DFT results

SrGaTaO5 [C2/c], F on O's site, site 4e at 0 0.06 0.25, in the growth that favours it most; r²SCAN with HSE06 band edges (remark: further charges may be stable); formation energy in the +1 charge state with the Fermi level at the valence band maximum -2.82 eV; formation energy in the 0 charge state with the Fermi level at the valence band maximum 1.91 eV
BeMgS2 [No. 122], Mg monovacancy (VMg), in the growth limit that most favours this defect; r²SCAN with HSE06 band edges; formation energy in the +4 charge state with the Fermi level at the valence band maximum 0.21 eV; formation energy in the +2 charge state with the Fermi level at the valence band maximum 0.17 eV; formation energy in the +1 charge state with the Fermi level at the valence band maximum 1.32 eV; formation energy in the 0 charge state with the Fermi level at the valence band maximum 2.21 eV; formation energy in the -1 charge state with the Fermi level at the valence band maximum 3.52 eV; formation energy in the -2 charge state with the Fermi level at the valence band maximum 5.63 eV
Ga2TeS4 [No. 87], Ga monovacancy (VGa), in the growth limit that most favours this defect; r²SCAN+rVV10 with HSE06 band edges (remark: further charges may be stable); formation energy in the +2 charge state with the Fermi level at the valence band maximum 1.92 eV; formation energy in the 0 charge state with the Fermi level at the valence band maximum 2.19 eV; formation energy in the -1 charge state with the Fermi level at the valence band maximum 2.50 eV; formation energy in the -2 charge state with the Fermi level at the valence band maximum 2.98 eV; formation energy in the -3 charge state with the Fermi level at the valence band maximum 3.81 eV
Cd2GeSiP4 [No. 82], Ge monovacancy (VGe), in the growth limit that most favours this defect; r²SCAN with HSE06 band edges; formation energy in the +3 charge state with the Fermi level at the valence band maximum 1.51 eV; formation energy in the +2 charge state with the Fermi level at the valence band maximum 1.00 eV; formation energy in the +1 charge state with the Fermi level at the valence band maximum 1.62 eV; formation energy in the 0 charge state with the Fermi level at the valence band maximum 2.25 eV; formation energy in the -1 charge state with the Fermi level at the valence band maximum 3.86 eV; formation energy in the -3 charge state with the Fermi level at the valence band maximum 7.16 eV
pseudowollastonite-type YSiO2N [No. 15], N antisite on the Si site (NSi), Wyckoff site 8f, x = 0.22, y = 0.46, z = 0.12, optimal growth conditions for forming this defect; r²SCAN with HSE06 band edges (remark: further charges may be stable; By its imaginary polar vibration the perfect crystal would distort at 0 K, and these numbers are for the undistorted form); formation energy in the +1 charge state with the Fermi level at the valence band maximum 5.25 eV; formation energy in the 0 charge state with the Fermi level at the valence band maximum 7.93 eV; formation energy in the -1 charge state with the Fermi level at the valence band maximum 10.08 eV; formation energy in the -2 charge state with the Fermi level at the valence band maximum 13.78 eV; formation energy in the -3 charge state with the Fermi level at the valence band maximum 17.44 eV
NaPO3 [P-1], Mg on Na's site, site 2i at 0.26 0.48 0.01, in the growth that favours it most; r²SCAN with HSE06 band edges (remark: further charges may be stable); formation energy in the +1 charge state with the Fermi level at the valence band maximum -3.02 eV
β-Cs2I4O11, K substituting for Cs (KCs), defect on 4e at 0.37, 0.25, 0.43, at the chemical potentials of the phases the host would decompose to; r²SCAN with HSE06 band edges; formation energy in the 0 charge state with the Fermi level at the valence band maximum 0.28 eV; formation energy in the -1 charge state with the Fermi level at the valence band maximum 3.62 eV; formation energy in the -2 charge state with the Fermi level at the valence band maximum 6.33 eV
α-GeTe [R3m], Nb on Ge's site, in the growth that favours it most; r²SCAN+rVV10 with HSE06 band edges; formation energy in the +3 charge state with the Fermi level at the valence band maximum 1.90 eV; formation energy in the +2 charge state with the Fermi level at the valence band maximum 1.82 eV; formation energy in the +1 charge state with the Fermi level at the valence band maximum 1.84 eV; formation energy in the 0 charge state with the Fermi level at the valence band maximum 2.03 eV; formation energy in the -2 charge state with the Fermi level at the valence band maximum 3.61 eV; formation energy in the -3 charge state with the Fermi level at the valence band maximum 4.34 eV
sinoite (Si2ON2), P substituting for O (PO), in the growth limit that most favours this defect; r²SCAN with HSE06 band edges; formation energy in the 0 charge state with the Fermi level at the valence band maximum 2.63 eV; formation energy in the -1 charge state with the Fermi level at the valence band maximum 5.68 eV
wurtzstannite SnZnCu2S4, S monovacancy (VS), 4b lattice site, (x, y, z) = (0.24, 0.16, 0.36), growth limit where this defect forms most easily; r²SCAN with HSE06 band edges (remark: further charges may be stable); formation energy in the 0 charge state with the Fermi level at the valence band maximum 1.12 eV
diamond cubic Si [No. 227], substitutional Y dopant (YSi), in the growth limit that most favours this defect; r²SCAN with HSE06 band edges; formation energy in the 0 charge state with the Fermi level at the valence band maximum 4.09 eV; formation energy in the -1 charge state with the Fermi level at the valence band maximum 4.85 eV
ZnNaP [No. 129], Zn antisite on the P site (ZnP), in the growth limit that most favours this defect; r²SCAN with HSE06 band edges; formation energy in the -3 charge state with the Fermi level at the valence band maximum 6.02 eV
ordered Ga0.25Al0.75Sb [No. 215], C substituting for Sb (CSb), in the growth limit that most favours this defect; r²SCAN+rVV10 with HSE06 band edges; formation energy in the 0 charge state with the Fermi level at the valence band maximum 2.32 eV; formation energy in the -1 charge state with the Fermi level at the valence band maximum 2.37 eV